Q: What does r²SCAN give for TbRhSi3 (I4mm)?
A: The imaginary dielectric function ε2 (interband only) at 3 eV is 18 and the imaginary dielectric function ε2 (interband only) at 5 eV is 8.6.

Task: estimate the r²SCAN result for SrMg2S3 (P-3m1).
Answer: electron occupation of the 3p subshell per sulfur atom 5.5 and DOS-weighted average of E − E_VBM over occupied S 3p states -1.81 eV